First-principles data

Formula & Space group & Functional & Area-weighted mean surface energy from the Wulff construction [J/m²] & Percentage of total facet area from the dominant form in the equilibrium morphology [%] & ECS flatness & Elongation of the Wulff shape & 5 nm particle formation energy [eV per atom] \\
\hline
CaCu2O4 & Ccce, #68 & DFT-r2SCAN & 0.58 & 78 & 1.57 & 1.63 & -1.348 \\